{"formula": "BaYCuTe3", "sg": "Cmcm, #63", "case": "N-on-Te substitution (N_Te), Wyck. 4c, x/a = 0, y/b = 0.93, z/c = 0.25", "xc": "HSE06", "acceptor level (0/−) above Ev [eV]": 0.02, "acceptor level (0/−) below Ec [eV]": 1.14}
{"formula": "CrRh2O6", "sg": "P42/mnm, #136", "xc": "r2SCAN", "average volume per atom [Å^3/atom]": 10.1}
{"formula": "Nb2RuAg3", "sg": "P63/mmc, #194", "xc": "r2SCAN", "remark": "without LO-TO splitting", "highest phonon wavenumber at q = 0 (without LO–TO splitting) [1/cm]": 346}
{"formula": "In2O3-HfO2 glass (molar ratio 55:45)", "xc": "r2SCAN+rVV10", "remark": "a learned potential made the glass", "density (d) [g/cm^3]": 7.654, "Young's modulus E [GPa]": 119, "mean cation coordination number": 5.86, "average bond distance [Å]": 2.143, "per-atom formation energy [eV per atom]": -2.40}
{"formula": "RaLa2F8", "sg": "C2/m, #12", "xc": "r2SCAN + SOC", "VB spin splitting [meV]": 0.00, "coefficient α of the SOC-induced valence-band spin splitting [eV Å]": 0.00, "conduction band spin-splitting energy [meV]": 0.00, "linear spin-splitting coefficient of the conduction band [eV Å]": 0.00}
{"formula": "Ti2NbAuC", "sg": "P4/mmm, #123", "xc": "r2SCAN", "Ti 3d partial density of states at the Fermi level per eV per Ti atom": 1.23, "Nb 4d partial density of states at the Fermi level per eV per Nb atom": 1.02, "Au 5d partial density of states at the Fermi level per eV per Au atom": 0.17, "C 2p partial density of states at the Fermi level per eV per C atom": 0.049}
{"formula": "Sn2SeS", "sg": "Pmc21, #26", "xc": "HSE06", "calculated band-gap energy [eV]": 1.03}
{"formula": "CoCu7", "sg": "Fm-3m, #225", "xc": "r2SCAN", "Co 3d partial density of states at the Fermi level per eV per Co atom": 0.55, "Cu 3d partial density of states at the Fermi level per eV per Cu atom": 0.099}
{"formula": "MgB7", "sg": "Imma", "xc": "MPB, on r2SCAN with the gap of HSE06", "minimum pitch between two waveguides at 1550 nm [nm]": 1257}
{"formula": "Zr2Co2Ga", "sg": "C2/c, #15", "xc": "r2SCAN", "Zr 4d partial density of states at the Fermi level per eV per Zr atom": 0.70, "Co 3d partial density of states at the Fermi level per eV per Co atom": 0.38, "Ga 4s partial density of states at the Fermi level per eV per Ga atom": 0.029, "Ga 4p partial density of states at the Fermi level per eV per Ga atom": 0.25}
{"formula": "C32H22F10N2O6", "sg": "P-1", "xc": "r2SCAN+rVV10", "principal EFG component Vzz at the N site [×10²¹ V/m²]": -5.40, "N quadrupolar asymmetry parameter ηQ": 0.56, "size of the N NMR quadrupolar coupling CQ [MHz]": 2.67, "frequency of the uppermost N NQR line [MHz]": 2.37}
{"formula": "KGaSi", "sg": "P-6m2, #187", "xc": "r2SCAN shifted to the HSE06 gap", "calculated excess of the optical onset over the energy gap [eV]": 0.43, "direct-transition absorption onset at α = 10 × 10⁴ cm⁻¹ [eV]": 1.02, "direct-transition absorption coefficient α(589 nm) [per μm]": 33, "η_max of an ideal 0.5 μm thick solar cell (direct transitions only) [%]": 12.0}
{"formula": "Nb2Ir3Zn", "sg": "P4/mmm, #123", "case": "lattice fixed to that of Mn2Ir3Zn", "xc": "WC", "electronic density of states near the Fermi level (within about 0.2 eV) [states/eV per atom]": 0.705}
{"formula": "V5RhIr4", "sg": "P4/mmm", "xc": "r2SCAN", "enthalpy of formation [eV per atom]": -0.53}
{"formula": "V2MoSi(1 1 0) slab", "sg": "Ama2, #40", "case": "3.8 Å slab", "xc": "PBEsol", "electronic density of states near the Fermi level (within about 0.2 eV) [states/eV per atom]": 1.074}
{"formula": "NaTl2VCl6", "sg": "C2/m", "xc": "HSE06", "calculated band-gap energy [eV]": 2.87}